DFT results

formula; symmetry; functional; remark; total spin moment [μB per formula unit]
LaGaTe3 (lanthanum gallium telluride); Pmn21; r2SCAN+rVV10; -; 0.00
Fe7C3 (iron carbide); Pnma; r2SCAN+D4; -; 14.9
AgPbCu2Pd3O8; C2/m; r2SCAN; -; 0.00
spinel MgV2O4; -; LAK; not the ground state; 4.00
Pb3PO2F7; Amm2; r2SCAN+rVV10; -; 0.00
Ba5NiPd3Cu; P63mc; r2SCAN; -; 0.00
Ni-Co-Ag-In compound Ni2CoAgIn2; Amm2; r2SCAN; another spin order may be lower; 2.64
MgSc2ON2; P21/m; r2SCAN; -; 0.00
Mn2Co4SiGe; P4/mmm; PBEsol; -; 10.0
AsTe4I; P3m1; r2SCAN+rVV10; -; 0.00
MnGe2 (manganese germanide); I4/mcm; PBEsol; other calculations of this phase find no net moment; 1.35
CuCrO2; C2/m; optB88-vdW+U; -; 0.00
Li4Bi2O5 (lithium bismuth oxide); P2/c; r2SCAN; -; 0.00
Sm2Ag2ZnHgGa4; C222; r2SCAN; another spin order may be lower; 11.69
Li3TiFe4O8 (lithium titanium iron oxide); P-1; r2SCAN; -; 0.50
MnNb2O6 (manganese niobium oxide); C2/m; r2SCAN+U; -; 0.00
K2Mn2F7 (potassium manganese fluoride); Imma; r2SCAN; another spin order may be lower; 9.00
Co2AgAl; P4/mmm; HSE06; another spin order may be lower; 3.38
Li3MgNiO2F3; P4/nmm; r2SCAN; -; 0.00
siderite (FeCO3); R-3c; PBE+D3; "D3 may have made this false; in its own antiferromagnetic order"; 0.00
Hf3As2 (hafnium arsenide); Pnma; r2SCAN; -; 0.00
CsLuZnF6 (cesium lutetium zinc fluoride); Pnma; PBE0; -; 0.00
NaLa2FeO6; R-3; r2SCAN; other calculations of this phase find no net moment; 3.0
Li-Bi compound LiBi; Pnma; r2SCAN+rVV10; -; 0.00